Calculated properties

[DFT (r2SCAN)] thallium(I) sulfide (P6₃mc): cell volume V (Z = 2) = 190.1 Å³, volume per atom = 31.69 Å³